First-principles data

Crystal & Symmetry & Theory & Current spin polarization (I$_{maj}$ − I$_{min}$)/(I$_{maj}$ + I$_{min}$) [%] & Lowest plasma frequency ω$_{p}$ along any direction [eV] & Largest principal plasma frequency [eV] & Resistivity–mean free path product [10⁻¹⁶ Ω m²] & Minimum ρλ over the transport axes [10⁻¹⁶ Ω m²] & ρλ along the worst axis [10⁻¹⁶ Ω m²] \\
\hline
SrAlGe & P$\bar{6}$m2, no. 187 & r2SCAN & 0.00 & 3.40 & 4.36 & 19.6 & 17.3 & 26.6 \\
Sc$_{2}$IrCd & P4/mmm, no. 123 & r2SCAN & 0.00 & 3.56 & 5.07 & 15.0 & 11.0 & 21.7 \\